| compound | symmetry | functional | result |
|---|---|---|---|
| monoclinic CsKVS3 | C2/m | r²SCAN+rVV10 | average net Bader charge per Cs atom 0.81 e; average net Bader charge per K atom 0.84 e; average net Bader charge per V atom 1.51 e; average net Bader charge per S atom -1.05 e |
| orthorhombic TlCl | Cmcm | r²SCAN+rVV10 | average net Bader charge per Tl atom 0.72 e; average net Bader charge per Cl atom -0.72 e |